{"compound": "cubic sodium chlorate", "method": "r²SCAN+D4", "volume of the unit cell [Å³]": 275.0, "number of formula units Z": 4}